Computed values

Within r2SCAN with HSE06 band edges, crystalline MoTiN2 on amorphous Al2O3 with 2 O/nm² between them (remark: a learned potential made the glass; doubtful) is found to have a Φ<sub>Bp</sub> of 3.80 eV.
Within r²SCAN, Mg₂TcGa₃ in R3̄m, No. 166 is found to have an interband imaginary permittivity ε″ at 0.5 eV of 35, an interband imaginary permittivity ε″ at 0.75 eV of 20, an interband imaginary permittivity ε″ at 1 eV of 18, an interband imaginary permittivity ε″ at 1.25 eV of 17, an interband imaginary permittivity ε″ at 1.5 eV of 17 and an interband imaginary permittivity ε″ at 2 eV of 16.
A neutral vacancy on the Sn sublattice (next to 2 Ge and 2 Sn) in tin germanide Sn<sub>2</sub>Ge<sub>5</sub> in P-1, triclinic (cell size N<sub>atoms</sub> = 28) was studied in v2-sregTM, where its DOS within ~0.4 eV of E<sub>F</sub> equals 0.246 states/eV per atom.
SrNiIr<sub>2</sub>Ga<sub>4</sub> intermetallic in R-3m, rhombohedral was studied in r²SCAN, where its mean Sr Bader volume equals 20.0 Å3, its mean Ni Bader volume equals 11.4 Å3, its mean Ir Bader volume equals 23.6 Å3 and its mean Ga Bader volume equals 15.3 Å3.